Computed values

Compound & Space group & Theory & Magnetic moment [μB per formula unit] \\
\hline
Li4Cl & I41/amd & r²SCAN & 0.00 \\